First-principles data

At the LDA level, monoclinic GeSi2Sn (No. 8) shows a unit cell volume of 369.0 Å³, a number of formula units Z of 4 and a volume per atom of 23.06 Å³. According to PET-OMat-S+D3(BJ) (machine-learned potential), trigonal BePbS4Zn2 (No. 156) has a unit cell volume (Z = 1) of 165.0 Å³.